According to r²SCAN+rVV10, trigonal Br2Cl2Ni (P-3m1) (remark: the magnetic order is undecided) has a magnetic moment of 1.97 μB per formula unit.
According to DFT-r2SCAN, orthorhombic As2MgNi5 (Immm) has a net moment of 0.00 μB per formula unit.
According to r²SCAN+rVV10, trigonal FePdTe2 (P-3m1) (remark: another spin order may be lower) has a net magnetic moment of 2.97 μB per formula unit.
According to DFT-r2SCAN, cubic Co3S4 (Fd-3m) (remark: in its own antiferromagnetic order) has a net moment of 0.00 μB/formula unit.
At the PBE+U level, cubic F3HgNi (Pm-3m) (remark: another spin order may be lower) shows a magnetic moment of 2.04 μB/formula unit.
At the r²SCAN+U level, monoclinic LaMn7O12 (C2/m) shows a total magnetic moment per formula unit of 28.0 μB.
According to DFT-r2SCAN, orthorhombic B3Ca3O9Y (Amm2) has a magnetic moment of 0.00 μB per formula unit.
According to DFT-PBEsol, NiPt5Cu4 (P4/mmm) has a net moment of 1.50 μB per formula unit.
At the DFT-r2SCAN level, GdV2O4 (Pnma) shows a magnetic moment of 0.00 μB/formula unit.
At the r²SCAN+rVV10 level, trigonal BiISe (P3m1) shows a total magnetic moment per formula unit of 0.00 μB.
At the r²SCAN+rVV10 level, orthorhombic PoTe5Y4 (Fdd2) shows a magnetic moment per formula unit of 0.00 μB.
According to DFT-PBEsol, GdNi4Ga2Al (R-3m) (remark: another spin order may be lower) has a magnetic moment of 7.11 μB/formula unit.
At the rev-vdW-DF2 level, tetragonal O6RuSr2Zr (I4/m) (remark: another spin order may be lower) shows a magnetic moment of 2.02 μB per formula unit.
According to DFT-r2SCAN, orthorhombic BeNaS3V (Cmcm) has a magnetic moment of 0.00 μB per formula unit.
At the DFT-PBEsol level, tetragonal AlCo3Ti2 (P4/mmm) (remark: another spin order may be lower) shows a total magnetic moment of 1.88 μB per formula unit.
According to DFT-PBEsol, tetragonal Co2NiPd2Pt7 (I4mm) (remark: another spin order may be lower) has a magnetic moment per formula unit of 6.55 μB.
According to DFT-r2SCAN, tetragonal Bi2Nb (I4/mcm) has a net magnetic moment of 0.00 μB per formula unit.
At the DFT-r2SCAN level, tetragonal BaGeMn (P4/nmm) (remark: doubtful: this method may have relaxed the cell to another structure than the given one; other calculations of this phase find no net moment) shows a total magnetic moment of 2.45 μB/formula unit.
At the DFT-r2SCAN level, tetragonal Bi2Ti4Zn (I4/mcm) shows a net moment of 4.92 μB per formula unit.
According to DFT-PBEsol, rhombohedral IrNiSi2V2 (R3m) (remark: another spin order may be lower) has a net moment of 0.94 μB/formula unit.
At the DFT-r2SCAN level, orthorhombic GaGe3Sr4 (Pmm2) shows a magnetic moment of 0.00 μB per formula unit.
According to r²SCAN+D4, monoclinic F2H2NP (P2_1/m) has a total magnetic moment of 0.00 μB/formula unit.
At the r²SCAN+rVV10 level, C14H32B2CoO18 (P-1) shows a magnetic moment per formula unit of 3.00 μB.
According to DFT-HSE06, rhombohedral Lu2N9Sc7 (R-3) has a total spin moment per formula unit of 0.00 μB.
At the rev-vdW-DF2 level, orthorhombic BCY (Cmcm) shows a magnetic moment of 0.00 μB/formula unit.
According to DFT-r2SCAN, tetragonal AgLi5Sb2 (P-4m2) has a net moment per formula unit of 0.00 μB.
According to r²SCAN+U, β-C2NiO4 has a net moment of 0.00 μB per formula unit.
According to DFT-r2SCAN, NbBr4 (C2/m) has a magnetic moment per formula unit of 0.00 μB.
According to DFT-r2SCAN, NaBaMgGeN3 (C2/m) has a magnetic moment of 0.00 μB/formula unit.
At the r²SCAN+U level, monoclinic Cr3CuO16P4 (Pm) shows a total magnetic moment of 9.00 μB/formula unit.
At the HSE06+D3 level, monoclinic As4BrNaS6 (C2/m) shows a net magnetic moment of 0.00 μB per formula unit.
At the optB88-vdW level, orthorhombic B4CrSc (Pmmm) (remark: another spin order may be lower) shows a magnetic moment per formula unit of 1.15 μB.